Task: estimate the r²SCAN+rVV10 result for Bi₃Ag (Pnma, No. 62).
Answer: total magnetic moment 0.00 μB per formula unit

Q: What does r2SCAN meta-GGA give for Ra₂SiO₄ (Pnma, No. 62)?
A: The net magnetic moment is 0.00 μB per formula unit.

Q: What does HSE06 hybrid DFT give for Ti₇Hf₃O₂₀ (P2/c, No. 13)?
A: The magnetic moment is 0.00 μB per formula unit.

Q: What does r2SCAN meta-GGA give for Ga5P3Te3 (Pmm2)?
A: The magnetic moment is 0.00 μB/formula unit.

Q: What does r2SCAN meta-GGA give for K2Ni2ZrS4 (P-1)?
A: The magnetic moment is 0.00 μB per formula unit.

Q: What does r²SCAN+rVV10 give for NpCaNa₂Cl₈ (P2/m, No. 10)?
A: The net moment per formula unit is 3.0 μB.

Task: estimate the r²SCAN+rVV10 result for As₂Te₃ (Pnma, No. 62).
Answer: magnetic moment 0.00 μB per formula unit

Task: estimate the HSE06 hybrid DFT result for YSeF (P-6m2, No. 187).
Answer: total spin moment 0.00 μB per formula unit